Computed values

At the r²SCAN level, Ca4Au3Al in Pmm2 shows a gold 5d occupation number per atom of 9.8, a DOS-weighted average of E − EF over occupied Au 5d states of -4.89 eV, an aluminum 3p occupation number per atom of 3.0 and a DOS-weighted average of E − EF over occupied Al 3p states of -1.84 eV.
At the r²SCAN level, L11 NiCu shows a bulk modulus K of 194 GPa.
According to r2SCAN+rVV10, BiO(IO3) in Pca21 (remark: without LO-TO splitting) has an ω_max(Γ) of 780 cm-1.
According to r²SCAN, PbMn2O6 in P-31m (remark: not the ground state) has a cell parameter a of 4.924 Å, a unit-cell edge length c of 4.584 Å, a crystallographic density Dx of 7.125 g cm⁻³ and a ⟨dNN⟩ of 1.913 Å.